Calculated properties

Compound, Space group, Method, Result
Ag2GaAlSe4, "I-4, No. 82", r²SCAN, G 17 GPa; elastic modulus 47 GPa
Ba2Pt2Zn, "Fdd2, No. 43", r²SCAN, interband contribution to ε2 at 3 eV 9.7; interband contribution to ε2 at 5 eV 5.8